First-principles data

Calculations on GdGaGe2O7 (space group P21/c, monoclinic) (for T = 600 K) with r2SCAN yield a median phonon mean free path for heat conduction of 21 nm, a median group speed of heat-conducting phonon modes of 2.9 km s⁻¹ and a τ_median of heat-conducting phonons of 5.1 ps.
Calculations on As2SeS2 (space group P21/c, monoclinic) (for T = 300 K) with r²SCAN+rVV10 yield a median phonon mean free path for heat conduction of 29 nm, a median group speed of heat-conducting phonon modes of 1.7 km s⁻¹ and a τ_median of heat-conducting phonons of 14 ps.
Calculations on MgGa2SiAs4 (space group I-42m, tetragonal) (for T = 600 K) with r2SCAN yield a median phonon mean free path for heat conduction of 110 nm, a median group speed of heat-conducting phonon modes of 2.6 km s⁻¹ and a τ_median of heat-conducting phonons of 41 ps.
With r²SCAN+rVV10, we obtain for Ba5CrN5 (space group C2/m) (at 300 K) a median phonon mean free path for heat conduction of 68 nm, a median group speed of heat-conducting phonon modes of 2.1 km s⁻¹ and a τ_median of heat-conducting phonons of 26 ps.
Calculations on rubidium tetrathiotungstate (space group Pnma, orthorhombic) (for T = 300 K) with r²SCAN+rVV10 yield a median phonon mean free path for heat conduction of 7.4 nm, a median group speed of heat-conducting phonon modes of 1.5 km s⁻¹ and a τ_median of heat-conducting phonons of 4.4 ps.
With r²SCAN+rVV10, we obtain for WMo3Te2Se6 (space group P3m1) (at 600 K) a median phonon mean free path for heat conduction of 55 nm, a median group speed of heat-conducting phonon modes of 2.6 km s⁻¹ and a τ_median of heat-conducting phonons of 17 ps.
With r²SCAN+rVV10, we obtain for ScSbSe3 (space group P21/m, monoclinic) (for T = 600 K) a median phonon mean free path for heat conduction of 29 nm, a median group speed of heat-conducting phonon modes of 2.0 km s⁻¹ and a τ_median of heat-conducting phonons of 14 ps.
Calculations on TlPrTe2 (space group R-3m, rhombohedral) (for T = 300 K) with r²SCAN+rVV10 yield a median phonon mean free path for heat conduction of 17 nm, a median group speed of heat-conducting phonon modes of 1.4 km s⁻¹ and a τ_median of heat-conducting phonons of 11 ps.
With r2SCAN, we obtain for IrPSe (space group Pca21, orthorhombic) (for T = 300 K) a median phonon mean free path for heat conduction of 140 nm, a median group speed of heat-conducting phonon modes of 3.1 km s⁻¹ and a τ_median of heat-conducting phonons of 43 ps.
With r²SCAN+rVV10, we obtain for Ba4OBr6 (space group P63mc, hexagonal) (for T = 300 K) a median phonon mean free path for heat conduction of 16 nm, a median group speed of heat-conducting phonon modes of 1.4 km s⁻¹ and a τ_median of heat-conducting phonons of 9.9 ps.
Calculations on delafossite AgRhO2 (space group R-3m, rhombohedral) (for T = 600 K) with r2SCAN yield a median phonon mean free path for heat conduction of 34 nm, a median group speed of heat-conducting phonon modes of 3.6 km s⁻¹ and a τ_median of heat-conducting phonons of 8.1 ps.
Calculations on FeB (space group Cmcm) (at 300 K) with r2SCAN yield a median phonon mean free path for heat conduction of 130 nm, a median group speed of heat-conducting phonon modes of 4.3 km s⁻¹ and a τ_median of heat-conducting phonons of 28 ps.
With r2SCAN, we obtain for ordered Mg0.5Zn0.5O (space group P3m1, trigonal) (for T = 600 K) a median phonon mean free path for heat conduction of 27 nm, a median group speed of heat-conducting phonon modes of 3.3 km s⁻¹ and a τ_median of heat-conducting phonons of 8.6 ps.
Calculations on AgCr(PO4)2 (space group P-1) (at 300 K) with r²SCAN+U yield a median phonon mean free path for heat conduction of 19 nm, a median group speed of heat-conducting phonon modes of 2.8 km s⁻¹ and a τ_median of heat-conducting phonons of 8.2 ps.
With r²SCAN+rVV10, we obtain for InPSe2S2 (space group P1, triclinic) (for T = 600 K) a median phonon mean free path for heat conduction of 21 nm, a median group speed of heat-conducting phonon modes of 1.9 km s⁻¹ and a τ_median of heat-conducting phonons of 11 ps.
With r2SCAN, we obtain for Ca3Ta2O8 (space group Cmce, orthorhombic) (for T = 600 K) a median phonon mean free path for heat conduction of 22 nm, a median group speed of heat-conducting phonon modes of 2.7 km s⁻¹ and a τ_median of heat-conducting phonons of 7.9 ps.